Computed values

At the r2SCAN+U level, Ba3Fe2WO9 (P-3m1) (at 600 kelvin) shows a κ_L along a of 2.5 W/mK, a LTC along the b-axis of 2.5 W/mK and a c-axis lattice thermal conductivity of 2.7 W/mK.
At the DFT-PBEsol level, CsZnSb (P63/mmc) shows a lowest zone-center optical phonon frequency (negative if imaginary) of 35.07 cm^-1, a lattice thermal conductivity (κ_xx + κ_yy + κ_zz)/3 at 300 K of 1.931 W/mK, a κ_L (⊥ c, 300 K) of 2.394 W/mK and an orientation-averaged phonon thermal conductivity at 300 K for isotopically pure material of 1.962 W/mK.
According to DFT-r2SCAN, HfPt2Cu (P4/mmm) has a calculated E_g (with SOC) of 0.00 eV.
According to full matrix elements in PBEsol, on HSE06's bands, TmAgTe2 (P-42_1m) (carriers: holes) has a full-matrix-element hole mobility of 110 cm²/(V s).
At the DFT-r2SCAN level, Y3Si (P4_2/n) shows a net magnetic moment μ of 0.0 μB/atom.
According to r2SCAN+rVV10, amorphous La0.58Ba0.42O1.29 (remark: a learned potential made the glass) has an optical relative permittivity ε_opt of 3.97 and a static dielectric constant ε_0 of 23.4.
At the r2SCAN+U shifted to the HSE06 gap level, Na2NiAlO4 (P2/m) shows a refractive index at 589 nm approximately along c* of 1.95, a refractive index along the b axis at 589 nm of 2.71 and a refractive index at 589 nm for light polarized at 4° to a of 3.78.
At the DFT-r2SCAN level, Sc2Mg3Ag2Au (P-4m2) shows a bulk modulus of 72 GPa.
At the DFT-r2SCAN level, Ca2Pd2As (Immm) shows an electric field gradient V_zz at Ca of 2.20 ×10²¹ V/m², a η_Q(Ca) of 0.47, an abs(C_Q) for Ca of 2.17 MHz, a highest ν_NQR(Ca) of 0.455 MHz, an electric field gradient V_zz at As of -7.56 ×10²¹ V/m² and a η_Q(As) of 0.52.
At the DFT-r2SCAN level, HfCoBC (P4/nmm) shows a plasma frequency of 2.99 eV, a Fermi-surface rms average of v_F of 3.92 ×10⁵ m/s, a ρ_0 × λ of 23.7 ×10⁻¹⁶ Ω m², an ω_p,min of 2.87 eV, a maximum plasma frequency of 3.22 eV and a resistivity–mean free path product along the best axis of 23.4 ×10⁻¹⁶ Ω m².
According to DFT-r2SCAN, K3Zn2PdF9 (P-3m1) has a distance to the convex hull of 12 meV atom⁻¹, a cohesive energy of the solid of 3.75 eV atom⁻¹ and a ρ_calc of 4.15 g/cm3.
According to DFT (LDA), HfNi2Si2 (I4/mmm) has an average DOS within approximately ±0.2 eV of the Fermi level of 0.509 states/eV per atom.
At the DFT-r2SCAN level, NdRh6Ge4 (P-6m2) shows an atomic volume of 16 Å³/atom.
At the DFT-r2SCAN level, Co3CuSb12 (R-3) (remark: metallic, and in good metals electrons carry most of the heat) shows a B/G of 1.66, a longitudinal sound velocity of 4.51 km s⁻¹, a transverse acoustic velocity of 2.61 km s⁻¹, a Debye sound velocity v_D of 2.90 km s⁻¹, a Debye temperature T_D of 299 K and a minimum lattice contribution to the thermal conductivity of 0.65 W/mK.
According to r2SCAN+rVV10, Sn4AsTe2S (P2/m) has a reflectance at a wavelength of 450 nm of 69 %, a reflectance at a wavelength of 550 nm of 72 %, a reflectance at a wavelength of 633 nm of 70 % and a reflectance at a wavelength of 650 nm of 70 %.
At the DFT-r2SCAN level, Ca6MgZn5 (Cmmm) shows a heat of formation of -0.2 eV atom⁻¹.
According to LDA (VWN), In3Sb2 (P-3m1) has an average DOS within approximately ±0.2 eV of the Fermi level of 0.356 states/eV per atom.
According to HSE06 + SOC, AlxGa1−xSb (x = 0.75)/In0.9375Ga0.0625As0.9375Sb0.0625 on a (001) GaSb substrate has a conduction-band edge of the second layer above that of the first layer of -1.401 eV, a valence-band edge of the first layer above that of the second layer of 0.224 eV, a calculated energy gap of the first layer of 1.350 eV and a calculated energy gap of the second layer of 0.173 eV.
At the HSE06 + SOC level, p-type conduction in Rb2Sr(SeO4)2 (R-3m) (remark: The holes are so heavy that they may hop rather than move in bands, which the calculation assumes) shows a peak thermoelectric power factor per relaxation time at 300 K of 14 ×10¹⁰ W/(m K² s), a peak thermoelectric power factor per relaxation time at 600 K of 16 ×10¹⁰ W/(m K² s) and a peak thermoelectric power factor per relaxation time at 900 K of 15 ×10¹⁰ W/(m K² s).
At the r2SCAN + SOC level, n-type carriers in tricalcium uranate (Ca3UO6) (R-3) (remark: The electrons are so heavy that they may hop rather than move in bands, which the calculation assumes) shows a peak thermoelectric power factor per relaxation time at 300 K of 0.38 ×10¹⁰ W/(m K² s), a peak thermoelectric power factor per relaxation time at 600 K of 0.20 ×10¹⁰ W/(m K² s) and a peak thermoelectric power factor per relaxation time at 900 K of 0.13 ×10¹⁰ W/(m K² s).
At the DFT-r2SCAN level, MgZrSe2 (P6_3/mmc) (remark: without LO-TO splitting) shows a highest optical phonon frequency at Γ of 345 cm^-1.
According to DFT-r2SCAN, NbGa2Al (I-4m2) has an electron-phonon resistivity at 300 K of 21 μΩ cm.
According to DFT-r2SCAN, SrIr3Al2 (P6/mmm) has a plasma frequency of 5.38 eV, a Fermi-surface rms average of v_F of 6.08 ×10⁵ m/s, a ρ_0 × λ of 12.2 ×10⁻¹⁶ Ω m², an ω_p,min of 3.45 eV, a maximum plasma frequency of 7.95 eV and a resistivity–mean free path product along the best axis of 6.89 ×10⁻¹⁶ Ω m².
According to r2SCAN+rVV10, CeAuBi2 (P4/nmm) has a Ce-projected spin moment magnitude from a calculation with spin-orbit coupling of 1.00 Bohr magnetons.
At the DFT-r2SCAN level, Sr2GaGe (P2_1/m) shows a mean imaginary part of the interband dielectric function from 800 to 2500 nm of 8.5.
According to r2SCAN+rVV10 shifted to the HSE06 gap, CsKTe (P4/nmm) has a long-wavelength limit of the optical refractive index n_∞ of 1.98, an ε_∞ of 3.91, a refractive index at a wavelength of 589 nm of 2.10, a long-wavelength birefringence of 0.046, a Δn(589 nm) of 0.061 and a constringence of 9.5.
At the r2SCAN+rVV10 level, a P-4m2 AlGaAs2(001) [zincblende (100)]/I4/mcm SrS2(112) stack shows a work of separation (WoS) of 0.89 J m-2, a shortest interfacial contact distance of 2.30 angstrom and an interface dipole potential step ΔV of 1.38 eV.
According to r2SCAN+rVV10, Tl2NpPuS4 (P2/m) has a closest Np–S contact distance of 2.80 angstrom, a closest Pu–S contact distance of 2.80 angstrom and a closest Tl–S contact distance of 3.23 angstrom.
At the DFT-r2SCAN level, RuOsP4 (P2/m) shows a B/G of 1.31, a longitudinal sound velocity of 7.39 km s⁻¹, a transverse acoustic velocity of 4.55 km s⁻¹, a Debye sound velocity v_D of 5.02 km s⁻¹, a Debye temperature T_D of 610 K and a minimum lattice contribution to the thermal conductivity of 1.5 W/mK.
At the DFT-PBEsol level, the (100) surface plane of barium trisulfide (BaS3) (Aea2) (film thickness 10.3 Å) shows a surface electron affinity of 3.3 eV.
At the DFT-r2SCAN level, Ca3PtSn3Ge2 (P-62m) shows a Ca 3d contribution to N(E_F) in states per eV per Ca atom of 0.20, a Pt 5d contribution to N(E_F) in states per eV per Pt atom of 0.34, a Sn 5s contribution to N(E_F) in states per eV per Sn atom of 0.11, a Sn 5p contribution to N(E_F) in states per eV per Sn atom of 0.29, a Ge 4s contribution to N(E_F) in states per eV per Ge atom of 0.069 and a Ge 4p contribution to N(E_F) in states per eV per Ge atom of 0.27.
At the r2SCAN with HSE06 band edges level, a Nb vacancy in scheelite lanthanum orthoniobate shows a (-1/0) charge transition level above the VBM of 2.48 eV, a (-1/0) charge transition level below the CBM of 3.30 eV, a (-2/-1) charge transition level above the VBM of 2.50 eV and a (-2/-1) charge transition level below the CBM of 3.28 eV.